{"formula": "NaAg2AlCl6", "sg": "R3", "xc": "PET-OMat-S (machine-learned potential)", "lowest optical phonon at the zone centre (negative if imaginary) [cm⁻¹]": 19.25}
{"formula": "Pd2Zn intermetallic", "sg": "Pnma, #62", "xc": "r2SCAN meta-GGA", "colour CIELAB (L*)": 83, "colour CIELAB (a*)": 0.00, "colour CIELAB (b*)": 5, "colour CIELAB (C*)": 5}
{"formula": "Ga3B2Bi5", "sg": "I-4m2, #119", "xc": "PET-OMAD-S (machine-learned potential)", "volume [Å³ per atom]": 26.8}
{"formula": "Ba6SbS4", "sg": "Cmcm, #63", "xc": "r²SCAN+rVV10", "net magnetic moment [μB per atom]": 0.09}
{"formula": "SrPdNiAl5 intermetallic", "sg": "Imm2, #44", "case": "(010) surface, 10.8 Å thin film", "xc": "r2SCAN meta-GGA", "work function [eV]": 3.92}
{"formula": "lanthanum bismuth telluride La4Bi2Te", "sg": "I-42d, #122", "xc": "r²SCAN+rVV10", "formation energy [eV per atom]": -1.26}
{"formula": "Gd2NBr3", "sg": "P-1", "case": "at 600 K", "xc": "r²SCAN+rVV10", "median speed (heat carriers along the worst direction) [km/s]": 1.2, "median lifetime (heat carriers along the worst direction) [ps]": 3.1}
{"formula": "CoPtGe2", "sg": "Pmc21", "xc": "r2SCAN meta-GGA", "electrons per atom (filled shells, Ge 4p)": 2.7, "band centre from the Fermi level (filled shells, Ge 4p) [eV]": -4.15}
{"formula": "Sn3S4Se2", "case": "sheet, +1.5% in-plane biaxial strain", "xc": "PBEsol+D3", "remark": "doubtful", "mean electron effective mass [electron masses]": 0.36}
{"formula": "cobalt indium germanide Co2InGe2", "sg": "P-3m1, #164", "xc": "PET-OMat-S (machine-learned potential)", "lowest optical phonon at the zone centre (negative if imaginary) [cm⁻¹]": 80.37}
{"formula": "Cr4SnGeN2", "sg": "P-6m2, #187", "xc": "r2SCAN meta-GGA", "field gradient Vzz (N) [×10²¹ V/m²]": -0.14, "field gradient's asymmetry (N)": 0.00, "quadrupole coupling size (N) [MHz]": 0.069, "highest NQR line (N) [MHz]": 0.052}
{"formula": "strontium chromium oxide Sr2CrO4", "sg": "Pnma, #62", "xc": "r²SCAN+U", "effective density of valence states at 300 K [per cm³]": 1.9e+20, "distance to the next valence band of its spin [eV]": 0.00, "distance to the valence top of the other spin [eV]": 2.14}
{"formula": "SmSb2O4Br", "sg": "P4/mmm, #123", "xc": "MACE-MPA-0 (machine-learned potential)", "lowest optical phonon at the zone centre (negative if imaginary) [cm⁻¹]": 58.35}
{"formula": "Hf3N", "sg": "P6322", "xc": "DFT (PBEsol)", "density of states within about 0.2 eV of the Fermi level [states/eV per atom]": 0.421, "shear modulus (Hill average) [GPa]": 83.37, "Young's modulus (Hill average) [GPa]": 213.7, "elastic constant C11 [GPa]": 269.8, "elastic constant C12 [GPa]": 116.7, "elastic constant C13 [GPa]": 99.28}
{"formula": "manganese iron boride Mn2FeB2", "sg": "P4/mbm, #127", "xc": "PBEsol+DMFT at 600 K with a fixed double counting", "magnetic ions' share of the states at the poorer edge of the gap by DMFT, taken as 0 if there is no gap or a wide band sets it [%]": 0.00}
{"formula": "Na2Pt3Ga intermetallic", "sg": "R-3m, #166", "xc": "r2SCAN meta-GGA", "wavelength (dip in reflectance) [nm]": 470, "reflectance (dip in reflectance) [%]": 51}
{"formula": "sodium lithium sulfide NaLiS", "sg": "P4/nmm, #129", "xc": "r2SCAN meta-GGA", "volume [Å³ per atom]": 17.4}
{"formula": "K2ZrGe2O7", "sg": "C2/c, #15", "case": "temp. 300 K", "xc": "r2SCAN meta-GGA", "median free path (heat carriers) [nm]": 7.9, "median speed (heat carriers) [km/s]": 2.6, "median lifetime (heat carriers) [ps]": 3.4}
{"formula": "Au (001)/Sc-terminated aluminium diboride-structured ScB2 (11−21) interface", "xc": "r²SCAN+rVV10", "work of separation [J/m²]": 2.81, "work of adhesion (at most twice the metal's surface energy) [J/m²]": 2.79, "contact angle [degrees]": 0, "spacing [Å]": 1.54}
{"formula": "Sr5In4Sn intermetallic", "sg": "P4/mmm, #123", "xc": "r2SCAN meta-GGA", "absorption of a small sphere in water (400 to 700 nm) [μm²/μm³]": 30, "absorption of a small sphere in water (700 to 1350 nm) [μm²/μm³]": 6.1}
{"formula": "KZn2BO3Cl2", "sg": "R32", "case": "-0.75% biaxial strain in the (0001) plane", "xc": "HSE06+BSE", "binding energy of the lowest direct exciton [eV]": 1.090, "energy of the lowest bright exciton [eV]": 4.841, "refractive index at 589 nm with excitons": 1.673}
{"formula": "lutetium scandium molybdenum carbide LuSc3Mo4C8", "sg": "P3m1, #156", "xc": "r2SCAN meta-GGA", "volume [Å³ per atom]": 11.3}
{"formula": "CeSi5", "sg": "Immm", "xc": "r2SCAN meta-GGA", "elastic constant (C11) [GPa]": 170, "elastic constant (C12) [GPa]": 68.2, "elastic constant (C13) [GPa]": 41.7, "elastic constant (C22) [GPa]": 213, "elastic constant (C23) [GPa]": 44.9, "elastic constant (C33) [GPa]": 127}
{"formula": "aluminum silver fluoride AlAgF6", "sg": "R-3, #148", "case": "constrained to the RhAgF6 lattice", "xc": "r2SCAN meta-GGA", "mean distance to the nearest neighbour [Å]": 1.863, "mean distance from the Al site to its 6 nearest neighbours [Å]": 1.827}
{"formula": "HfTi3In3", "sg": "P63/m", "xc": "r2SCAN meta-GGA", "quadrupole coupling size (Ti) [MHz]": 16.5, "highest NQR line (Ti) [MHz]": 3.39, "field gradient Vzz (In) [×10²¹ V/m²]": 4.73, "field gradient's asymmetry (In)": 0.23, "quadrupole coupling size (In) [MHz]": 88.3, "highest NQR line (In) [MHz]": 14.7}
{"formula": "C16H16CdN6O8", "sg": "P-1, #2", "xc": "r²SCAN and r²SCAN+rVV10", "static dielectric constant": 4.3}
{"formula": "scandium magnesium carbide Sc8MgC5", "sg": "C2/m, #12", "xc": "r2SCAN meta-GGA", "nearest neighbours (Sc–C) [Å]": 2.21, "nearest neighbours (Mg–Mg) [Å]": 3.35}
{"formula": "Ba2Au4Ga3Bi", "sg": "P-4m2", "xc": "r2SCAN meta-GGA", "reflectance (450 nm) [%]": 59, "reflectance (550 nm) [%]": 61, "reflectance (633 nm) [%]": 64, "reflectance (650 nm) [%]": 64}
{"formula": "Sc2Cu5Al5 intermetallic", "sg": "Pmmm, #47", "xc": "r2SCAN meta-GGA", "shear modulus [GPa]": 80, "Young's modulus [GPa]": 196}
{"formula": "RbTmP4O12", "sg": "P21/c, #14", "case": "F at the O position, 4e site (0.37, 0.03, 0.34)", "xc": "HSE06 hybrid DFT", "remark": "4f levels left out", "transition level above valence band (+1/-1) [eV]": 4.78, "transition level below conduction band (+1/-1) [eV]": 2.80}
{"formula": "monoclinic ZrO2", "sg": "P21/c", "case": "Ca on Zr's site next to Hf on Zr's site", "xc": "PBE0", "remark": "the host may rearrange around Ca_Zr–Hf_Zr(0); the host may rearrange around Ca_Zr(0)", "binding energy (positive if they attract) (Ca_Zr(0) + Hf_Zr(0) → Ca_Zr–Hf_Zr(0)) [eV]": 0.00}
{"formula": "ordered Hf0.5Zr0.5As", "sg": "P-3m1, #164", "xc": "r2SCAN meta-GGA", "elastic constant (C11) [GPa]": 189, "elastic constant (C12) [GPa]": 90.6, "elastic constant (C13) [GPa]": 99.2, "elastic constant (C33) [GPa]": 220, "elastic constant (C44) [GPa]": 118, "elastic constant (C14) [GPa]": 0.0}